According to r²SCAN+rVV10, VLi₂Cl₆ (R3̄) has a conventional cell volume (hexagonal axes) of 552.7 Å³ and a number of formula units Z of 3.

At the GGA-PBE level, yttrium orthoniobate (YNbO₄) (P2₁) shows a conventional cell volume of 146.2 Å³, a number of formula units Z of 2 and a volume per atom of 12.18 Å³.

According to PET-OMat-S (machine-learned potential), BiMnNa (P4/nmm) has a conventional cell volume of 162.9 Å³ and a number of atoms in the cell of 6.

At the GGA-PBEsol level, Li2Pt2H3 (Pmmm) shows a conventional cell volume of 63.14 Å³ and a number of formula units Z of 1.

According to GGA-PBEsol, HgCdBa₂O₄ (Pmn2₁) has a conventional cell volume of 275.8 Å³, a number of formula units Z of 2 and a volume per atom of 17.24 Å³.

According to GGA-PBE, TiZrS₄ (P4̄m2) has a conventional cell volume of 118.0 Å³ and a number of formula units Z of 1.

According to HSE06 hybrid DFT, LiCu3 (R-3m) has a conventional cell volume (hexagonal axes) of 146.0 Å³ and a number of formula units Z of 3.

At the r2SCAN meta-GGA level, CuLa₂LiO₂Se₂ (P4̄m2) shows a conventional cell volume of 147.4 Å³ and a number of formula units Z of 1.

According to PET-OMat-S (machine-learned potential), Ni₂LiP₂ (Fmmm) has a conventional cell volume (20 atoms) of 260.8 Å³.

According to PET-OMat-S+D3(BJ) (machine-learned potential), HgZnCd₄Se₆ (P1) has a conventional cell volume (12 atoms) of 332.6 Å³.

At the PET-MAD-S 1.6+D3(BJ) (machine-learned potential) level, WMo3Se8 (Imm2) shows a conventional cell volume of 498.6 Å³ and a number of formula units Z of 2.

According to r²SCAN+D3(BJ), CuCdHgAs2O8 (P1) has a conventional cell volume of 176.4 Å³ and a number of atoms in the cell of 13.